Simulation summary

Si₃C (P3̄m1) was studied in PET-OMAD-S (machine-learned potential), where its lowest optical phonon at the zone centre (negative if imaginary) equals 101.6 cm⁻¹.